| Formula | Space group | Theory | Result |
|---|---|---|---|
| KRhS2 | R-3m | r²SCAN | lowest optical-branch frequency at the BZ center (negative for an imaginary mode) 114.7 1/cm; mean phonon thermal conductivity κ$_{ph}$ at a temperature of 300 K 12.80 W/(m·K); κ$_L$ (⊥ c, 300 K) 16.66 W/(m·K); lattice contribution to the c-axis thermal conductivity at 300 K 5.085 W/(m·K); average lattice thermal conductivity of the isotopically pure crystal at 300 K 12.99 W/(m·K) |
| KScSiS$_4$ | No. 4 | r2SCAN shifted to the HSE06 gap | RI at 589 nm (close to the ab-plane normal) 2.23; real part of the refractive index for E ∥ b at 589 nm 2.31; principal refractive index at 589 nm (3° from a) 2.38 |